glassy Hf–La–O (20.5 at.% Hf, 15.4 at.% La and 64.1 at.% O)
functional: r2SCAN+rVV10
remark: a learned potential made the glass; this method failed its lab check; its conductivities tend to be low
Allen-Feldman thermal conductivity (100 K): 0.422 W/(m K)
Allen-Feldman thermal conductivity (150 K): 0.562 W/(m K)
Allen-Feldman thermal conductivity (200 K): 0.662 W/(m K)
Allen-Feldman thermal conductivity (250 K): 0.730 W/(m K)
Allen-Feldman thermal conductivity (400 K): 0.835 W/(m K)
Allen-Feldman thermal conductivity (500 K): 0.865 W/(m K)